Calculations on TiV3O8 (P1) with r2SCAN+U (remark: without LO-TO splitting) yield a top zone-centre optical mode of 892 cm^-1.
Calculations on KIrSe2 (R3m) with rev-vdW-DF2 (remark: without LO-TO splitting) yield a top zone-centre optical mode of 216 cm^-1.
With MACE-MPA-0 (machine-learned potential), we obtain for Mn2FeCo (I4/mmm) (remark: without LO-TO splitting) a top zone-centre optical mode of 202 cm^-1.
With MACE-MPA-0 (machine-learned potential), we obtain for Ta3WFe2 (P4/mmm) (remark: without LO-TO splitting) a top zone-centre optical mode of 216 cm^-1.